r²SCAN run on Cu₂ZnSiSe₂S₂ (C2), at 300 K finished: κ_ph = 5.7 W/m-K, lattice thermal conductivity κ_l in the absence of isotopic disorder = 5.8 W/m-K, κ_lat (grain size 100 nm) = 2.3 W/m-K, lattice thermal diffusivity = 3.0 mm²/s, volumetric heat capacity at constant volume = 1.93 MJ/(m³ K), anharmonic linewidth/frequency (heat-capacity-weighted, %) = 2.4
r2SCAN shifted to the HSE06 gap run on CsSc₅S₈ (C2/m) finished: refractive index at 589 nm at 20° to the c axis = 2.55, refractive index at 589 nm for light polarized at 34° to a = 2.64, refractive index along the b axis at 589 nm = 2.71
rev-vdW-DF2 run on SnGeBi₄Te₈ (C2/m) finished: mean atomic volume = 33.3 A^3/atom
r2SCAN+rVV10 run on Na₂LiZnBr₅ (Cmc2₁) finished: electric field gradient V_zz at Li = 0.059 ×10²¹ V/m², electric field gradient asymmetry η at the lithium nucleus = 0.32, magnitude of e²qQ/h at the Li site = 0.057 MHz, highest nuclear quadrupole resonance frequency of lithium = 0.029 MHz, electric field gradient V_zz at Zn = -1.90 ×10²¹ V/m², electric field gradient asymmetry η at the zinc nucleus = 0.25
r²SCAN run on SrLaTa₂O₃N₃ (P1) finished: refractive index n for polarisation along θ = 90° from z, φ = 129° from x = 2.466, refractive index n for polarisation along θ = 53° from z, φ = 39° from x = 2.747, refractive index n for polarisation along θ = 37° from z, φ = −141° from x = 2.809
r²SCAN run on Sr4PtO6 (R-3c) finished: bandgap pressure coefficient α_P = 9.7 meV/GPa, computed change in band gap per unit volumetric strain = -1.02 eV, computed dE_g^dir/d ln V = -1.02 eV, bulk modulus = 105 GPa
GGA-PBEsol run on Li3Pd2Be13 (P-6m2) finished: mean atomic volume = 9.5 A^3/atom
r2SCAN+rVV10 run on CaLaAsS (R3m) finished: mean atomic volume = 26.6 A^3/atom
GGA-PBEsol run on CdHgSe₂ (P4̄m2) finished: cell parameter a = 4.330 Å, lattice constant c = 12.22 Å, D_calc = 6.827 g cm⁻³, avg. NN distance r_NN = 2.647 Å
r²SCAN run on Hf3NbMn4 (Pmmm) finished: partial DOS of Hf 5d states at E_F per eV and Hf atom = 0.58, partial DOS of Nb 4d states at E_F per eV and Nb atom = 0.56, partial DOS of Mn 3d states at E_F per eV and Mn atom = 0.79
r2SCAN+rVV10 with HSE06 band edges run on rhombohedral PdCoO₂(011̄2)/cubic RbHgF₃(110) interface (remark: this method failed a lab check: a barrier's change between two metals on one substrate) finished: Schottky barrier height for electrons = 1.20 eV, Schottky barrier height for holes = 1.02 eV
r2SCAN+U run on Ba₃InPu₂O₉ (P1) finished: net magnetic moment μ = 0.00 Bohr magnetons per atom